zinc carbodiimide (I-42d, tetragonal) by PBEsol, with HSE06's band energies (remark: not converged) → electron transport lifetime τtr 14 fs, product of the electron mobility and the 3/2 power of the relative DOS effective mass 22 cm2/V·s